Calculated properties

a dielectric-dependent hybrid+SOC run on KNb0.25Sb0.75O3/KNbO3 on PrScO3(001) finished: ΔE_v (KNb₀.₂₅Sb₀.₇₅O₃ relative to KNbO₃) = -0.318 eV, calculated band gap E_g of KNb₀.₂₅Sb₀.₇₅O₃ = 2.754 eV, calculated band gap E_g of KNbO₃ = 2.821 eV